Calculated properties

formula, symmetry, theory, remark, magnetic moment per formula unit [μB]
Sc2MnRb3S6, C2/m, r²SCAN, -, 0.00
GaIr5Ta4, P2/m, r²SCAN, -, 0.00
NiMnTi2O6, R3, r2SCAN+U, -, 0.00
Ca15PoS14, P63/mmc, r²SCAN, -, 0.00
AgSn3SbTe5, Cm, r2SCAN+rVV10, -, 0.00
Ni2MgY2, P4/mbm, r²SCAN, -, 0.00
Cr3WSb8, P422, HSE06, another spin order may be lower, 10.49
Ni2Y2I, P-3m1, r2SCAN+rVV10, -, 0.00